When ScNiZnAl (F-43m) is calculated with r2SCAN, the unscreened plasma frequency is 4.22 eV, the RMS Fermi velocity is 4.85 ×10⁵ m/s and the resistivity–mean free path product (ρλ) is 13.8 ×10⁻¹⁶ Ω m². When TiNbCo2 (P4/mmm) is calculated with r2SCAN, the unscreened plasma frequency is 4.08 eV, the RMS Fermi velocity is 3.65 ×10⁵ m/s, the resistivity–mean free path product (ρλ) is 13.0 ×10⁻¹⁶ Ω m², the lowest plasma frequency ωp is 4.02 eV, the max. plasma freq. is 4.11 eV and the ρλ product along the best axis is 12.6 ×10⁻¹⁶ Ω m².